DFT results

Formula	Symmetry	Method	Result
HfZrPd	P4/nmm	r2SCAN	unscreened Drude plasma frequency ħω_p 4.47 eV; minimum Drude plasma frequency over polarization directions 3.96 eV; lowest plasmon excitation energy 12.80 eV; −ε_1/ε_2 at 633 nm 0.17; α_s (opaque sample) 39 %; T_vis of a 10 nm film 19 %
Pd3AuGa4	R3	r2SCAN	unscreened Drude plasma frequency ħω_p 4.92 eV; minimum Drude plasma frequency over polarization directions 4.82 eV; lowest plasmon excitation energy 13.58 eV; α_s (opaque sample) 41 %; T_vis of a 10 nm film 16 %; hyperbolic bandwidth 0.00 eV
Rh5ZnGa4	P4/mmm	r2SCAN	unscreened Drude plasma frequency ħω_p 4.69 eV; minimum Drude plasma frequency over polarization directions 4.45 eV; lowest plasmon excitation energy 19.39 eV; α_s (opaque sample) 47 %; T_vis of a 10 nm film 26 %; hyperbolic bandwidth 0.00 eV
Pd4CuGaP	P4/mmm	r2SCAN	unscreened Drude plasma frequency ħω_p 5.31 eV; minimum Drude plasma frequency over polarization directions 5.00 eV; lowest plasmon excitation energy 17.49 eV; −ε_1/ε_2 at 633 nm 0.17; α_s (opaque sample) 39 %; T_vis of a 10 nm film 23 %
LiPaIr	P4/nmm	r2SCAN	unscreened Drude plasma frequency ħω_p 4.01 eV; minimum Drude plasma frequency over polarization directions 1.12 eV; lowest plasmon excitation energy 15.21 eV; α_s (opaque sample) 50 %; T_vis of a 10 nm film 28 %; hyperbolic bandwidth 0.32 eV
TaWNi6	Pmm2	r2SCAN	unscreened Drude plasma frequency ħω_p 3.30 eV; minimum Drude plasma frequency over polarization directions 2.42 eV; lowest plasmon excitation energy 16.25 eV; α_s (opaque sample) 41 %; T_vis of a 10 nm film 12 %; hyperbolic bandwidth 0.00 eV
BaGa3Sn	I4mm	r2SCAN	unscreened Drude plasma frequency ħω_p 4.80 eV; minimum Drude plasma frequency over polarization directions 1.98 eV; lowest plasmon excitation energy 11.86 eV; α_s (opaque sample) 38 %; T_vis of a 10 nm film 16 %; hyperbolic bandwidth 0.00 eV
Y2Ti2Si2C	I4/mmm	r2SCAN	unscreened Drude plasma frequency ħω_p 2.24 eV; minimum Drude plasma frequency over polarization directions 2.14 eV; lowest plasmon excitation energy 16.26 eV; α_s (opaque sample) 51 %; T_vis of a 10 nm film 24 %; hyperbolic bandwidth 0.00 eV
ZrCu3Ga	P21/m	r2SCAN	unscreened Drude plasma frequency ħω_p 3.95 eV; minimum Drude plasma frequency over polarization directions 2.91 eV; lowest plasmon excitation energy 14.57 eV; −ε_1/ε_2 at 633 nm 0.21; α_s (opaque sample) 40 %; T_vis of a 10 nm film 28 %
La3Ir4Ge4	Immm	r2SCAN	unscreened Drude plasma frequency ħω_p 2.85 eV; minimum Drude plasma frequency over polarization directions 2.09 eV; lowest plasmon excitation energy 14.56 eV; α_s (opaque sample) 48 %; T_vis of a 10 nm film 29 %; hyperbolic bandwidth 0.00 eV
MnZn2	P6/mmm	r2SCAN	unscreened Drude plasma frequency ħω_p 4.15 eV; lowest plasmon excitation energy 13.86 eV; −ε_1/ε_2 at 633 nm 0.06; α_s (opaque sample) 40 %; T_vis of a 10 nm film 24 %; average interband dielectric loss factor ε″ over the 800–2500 nm band 39
MoPt4Cu	C2/m	r2SCAN	unscreened Drude plasma frequency ħω_p 5.20 eV; minimum Drude plasma frequency over polarization directions 3.80 eV; −ε_1/ε_2 at 633 nm 0.25; α_s (opaque sample) 29 %; T_vis of a 10 nm film 11 %; hyperbolic bandwidth 0.00 eV